{"formula": "La3Au3Sb4", "sg": "I-43d", "xc": "AMSET without the carriers' screening of phonons (r²SCAN's bands fitted to HSE06's, with spin-orbit coupling)", "μn at 600 K from AMSET [cm² V⁻¹ s⁻¹]": 188, "maximum n-type power factor at 600 K (AMSET) [μW/(cm K²)]": 68.5, "AMSET-predicted Seebeck coefficient α at 600 K for 10¹⁹ cm⁻³ electron doping [uV/K]": -326, "peak n-type ZT at 600 K with an assumed lattice thermal conductivity": 1.31, "μe (AMSET, 600 K, second-best axis) [cm² V⁻¹ s⁻¹]": 188, "intrinsic electron–polar-phonon scattering rate at 600 K [per ps]": 26.3}
{"formula": "CdZn4Se4S", "sg": "I-4", "case": "temperature: 600, bands: hse06, carriers: electrons, doping: 19", "xc": "AMSET without the carriers' screening of phonons (r²SCAN's bands fitted to HSE06's, with spin-orbit coupling)", "μn at 600 K from AMSET [cm² V⁻¹ s⁻¹]": 129, "μe (AMSET, 600 K, second-best axis) [cm² V⁻¹ s⁻¹]": 129, "fraction of electron scattering due to polar phonons in the pure crystal at 600 K [%]": 97, "intrinsic electron–polar-phonon scattering rate at 600 K [per ps]": 84.1, "μe (n = 10¹⁹ cm⁻³, 600 K, AMSET) [cm² V⁻¹ s⁻¹]": 98, "electrical conductivity at an electron concentration of 10¹⁹ cm⁻³ and 600 K (AMSET) [S/cm]": 157}